First-principles data

formula & space group & system & theory & remark & result \\
\hline
film of cubic TiW(100) [bcc (100)] on cubic SrO(100) & - & - & r2SCAN+rVV10 with HSE06 band edges & this method failed a lab check: a barrier's change between two metals on one substrate & electron barrier 0.406 eV; hole barrier 4.37 eV \\
Au2In2Sn & P-3m1 & - & PET-OMAD-S (machine-learned potential) & - & elastic constant C44 10.73 GPa; Poisson's ratio (Hill average) 0.456; longitudinal speed of sound in a polycrystal 2.647 km/s; transverse speed of sound in a polycrystal 0.752 km/s; elastic Debye temperature 89.49 K \\
W(110) on C-ended Ti3AlC(111) (antiperovskite structure) & - & - & r2SCAN+rVV10 & - & work of separation 5.66 J/m²; work of adhesion (at most twice the metal's surface energy) 5.66 J/m²; contact angle 63 degrees; spacing 1.24 Å \\
C$_{10}$H$_{26}$Cl$_2$N$_6$NiO$_8$ & P-1 & - & HSE06 & - & computed least direct gap 4.63 eV \\
RaCrS$_2$ & P4/nmm & +4.5% biaxial strain in the (001) plane & TASK & - & density of states within about 0.2 eV of the Fermi level 0.204 states/eV per atom; spin polarisation near the Fermi level 100 %; largest spin moment on one atom 3.870 μB \\
RbSi$_3$BO$_8$ & C2 & - & r2SCAN shifted to the HSE06 gap & - & refractive index at long wavelengths 1.55; electronic permittivity 2.41; refractive index at 589 nm 1.56; birefringence at long wavelengths 0.007; birefringence at 589 nm 0.007; Abbe number 91 \\
NaCl-type DyP & - & - & r²SCAN & - & reflectance (450 nm) 33 %; reflectance (550 nm) 34 %; reflectance (633 nm) 36 %; reflectance (650 nm) 37 % \\
WMo$_2$C$_3$ & Cm & - & optB88-vdW & - & density of states within about 0.2 eV of the Fermi level 0.199 states/eV per atom \\
zinc-blende InP & F-43m & Cd on In's site next to Cd on In's site & HSE06 & - & net spin moment (charge -1) 1 μB; net spin moment (charge -2) 0 μB \\
In on top of H-terminated diamond(100) & - & - & r2SCAN with HSE06 band edges & this method failed its lab check & electron barrier 4.89 eV; hole barrier 0.41 eV \\
SrMg$_{12}$ & I4/mmm & - & r²SCAN & - & reflectance (450 nm) 85 %; reflectance (550 nm) 85 %; reflectance (633 nm) 84 %; reflectance (650 nm) 84 % \\
Zn$_2$(TeO$_3$)Br$_2$ & Pccn & - & r2SCAN+rVV10 & - & mean electron mass 5.20 electron masses \\
Ba$_2$Ca$_2$P$_2$O & I4/mmm & - & HSE06 with spin–orbit coupling & - & undoped conductivity over relaxation time (600 K) 8.4e-05 ×10¹⁸ per Ω m s; undoped conductivity over relaxation time (900 K) 0.0056 ×10¹⁸ per Ω m s \\
CoSi$_2$(001)/Si(001) interface, sevenfold-coordinated structure, with Ti substituted for Co & - & 1.69×10¹⁴ per cm² & HSE06 & another sort of site lies lower; a lone dopant may differ; an idealized interface; the same calculation in r2SCAN failed its lab check & electron barrier 0.50 eV; hole barrier 0.65 eV \\
Ag$_4$SiO$_4$ & P4$_2$/n & hole-type charge carriers & HSE06 with spin–orbit coupling & - & highest power factor over relaxation time (300 K) 8.5 ×10¹⁰ W/(m K² s); highest power factor over relaxation time (600 K) 21 ×10¹⁰ W/(m K² s); highest power factor over relaxation time (900 K) 28 ×10¹⁰ W/(m K² s) \\
CaMnO$_2$ & R-3m & - & r2SCAN+U & - & energy of formation -2.6 eV per atom \\
NaCl-type CsH & - & (110)-oriented surface, a half-occupied layer of CsH termination above CsH, from the bulk band edges & HSE06 & - & surface ionization energy 3.8 eV \\
LaCoAl4 & Pmma & - & r2SCAN with spin–orbit coupling & The undoped crystal's own electrons and holes change the coefficient by 10 μV/K or more up to 10²⁰ per cm³ at 300 K, up to 10²¹ at 600 K and up to 10²¹ at 900 K, and the second set's often at heavier doping and lower temperature too. Those values, of which some even have their sign reversed, hang on the overlap, and on giving electrons and holes the same relaxation time. HSE06 gives these bands no gap & undoped conductivity over relaxation time (c, 300 K) 74 ×10¹⁸ per Ω m s; undoped conductivity over relaxation time (c, 600 K) 78 ×10¹⁸ per Ω m s; undoped conductivity over relaxation time (c, 900 K) 83 ×10¹⁸ per Ω m s \\
Sc$_2$Te$_3$ & P-31c & - & HSE06 & - & computed least direct gap 1.04 eV; computed band gap with spin-orbit coupling 0.54 eV; computed least direct gap with spin-orbit coupling 0.70 eV \\
gillespite-type CaCrSi$_4$O$_{10}$ & - & - & r2SCAN+U & - & rms displacement along one axis at 298 K (Ca) 0.091 Å; rms displacement along one axis at 298 K (Cr) 0.082 Å; rms displacement along one axis at 298 K (Si) 0.076 Å; rms displacement along one axis at 298 K (O) 0.116 Å \\
SrAl$_4$Se$_7$ & Pmn2$_1$ & - & r2SCAN+rVV10 & - & field gradient Vzz (Sr) -2.74 ×10²¹ V/m²; field gradient's asymmetry (Sr) 0.11; quadrupole coupling size (Sr) 20.2 MHz; highest NQR line (Sr) 3.37 MHz \\
AgAlSiTe$_4$ & I-4 & - & r2SCAN+rVV10 & - & lattice thermal conductivity along a at 300 K by the Boltzmann equation in r2SCAN 2.53 W/(m K); lattice thermal conductivity along b at 300 K by the Boltzmann equation in r2SCAN 2.53 W/(m K); lattice thermal conductivity along c at 300 K by the Boltzmann equation in r2SCAN 2.50 W/(m K); free path beyond which half of the heat is carried at 300 K by the Boltzmann equation in r2SCAN 79.5 nm; mean lattice thermal conductivity with one isotope of each element at 300 K by the Boltzmann equation in r2SCAN 2.56 W/(m K); share of the heat-carrying phonons' scattering that is by four-phonon collisions at 300 K by the Boltzmann equation in r2SCAN 11.1 % \\
Rb$_2$AgTaS$_4$ & Fddd & - & r2SCAN+rVV10 & - & elastic constant (C11) 66.0 GPa; elastic constant (C12) 11.8 GPa; elastic constant (C13) 10.2 GPa; elastic constant (C22) 29.1 GPa; elastic constant (C23) 11.3 GPa; elastic constant (C33) 30.6 GPa \\
LaMn3Si2 & C2/m & - & r²SCAN & - & states at the Fermi level per eV per atom of its element (La 5d) 0.51; states at the Fermi level per eV per atom of its element (La 4f) 0.11; states at the Fermi level per eV per atom of its element (Mn 3d) 0.80; states at the Fermi level per eV per atom of its element (Si 3p) 0.26 \\
MgCu2 & Fd-3m & (111) surface, ending in half a plane of Cu over Mg & r²SCAN & - & surface energy 1.5 J/m² \\
Ta$_3$Ru & Fm-3m & - & WC & - & density of states within about 0.2 eV of the Fermi level 0.605 states/eV per atom; mean Fermi velocity 5.113 10⁵ m/s \\
rosiaite-type CaSb$_2$O$_6$ & - & electron transport & r2SCAN with spin–orbit coupling & - & Seebeck coefficient at 300 K (doping 1e+18 per cm³) -382 μV/K; Seebeck coefficient at 300 K (doping 1e+19 per cm³) -194 μV/K; Seebeck coefficient at 300 K (doping 1e+20 per cm³) -59 μV/K \\
ZnO & - & $\mathrm{N_{O}}$-$\mathrm{N_{O}}$ pair & r²SCAN & - & binding energy (positive if they attract) (N_O(+1) + N_O(+1) → N_O–N_O(+2)) 2.25 eV; binding energy (positive if they attract) (N_O(-1) + N_O(0) → N_O–N_O(-1)) 0.41 eV; binding energy (positive if they attract) (N_O(-1) + N_O(-1) → N_O–N_O(-2)) -0.44 eV \\
MgGeP$_2$ & P-4m2 & -1.5% uniaxial strain along [100], other dimensions held & PBEsol & - & lowest optical phonon at the zone centre (negative if imaginary) 84.67 cm⁻¹ \\
orthorhombic Si$_2$CN$_4$(100)/trigonal SrMg$_2$Bi$_2$(0001) stack & - & - & r2SCAN+rVV10 & - & work of separation 1.05 J/m²; shortest distance across 1.98 Å; interface dipole 1.28 eV \\
Heusler MgNi2In & Fm-3m & - & PBEsol & - & lowest optical phonon at the zone centre (negative if imaginary) 137.6 cm⁻¹ \\
La$_2$RhIn & Cmcm & - & r²SCAN & - & electrons per atom (filled shells, In 5s) 1.2; band centre from the Fermi level (filled shells, In 5s) -5.30 eV; electrons per atom (filled shells, In 5p) 2.0; band centre from the Fermi level (filled shells, In 5p) -1.54 eV \\